{"compound": "C4H4BrN2NaO3", "space_group": "C2/c, monoclinic", "system": "Vac_{H}, site 8f at 0.21 0.04 0.23", "method": "HSE06", "transition level above valence band (+1/0) [eV]": 1.27, "transition level below conduction band (+1/0) [eV]": 3.20, "transition level above valence band (0/-1) [eV]": 1.86, "transition level below conduction band (0/-1) [eV]": 2.61}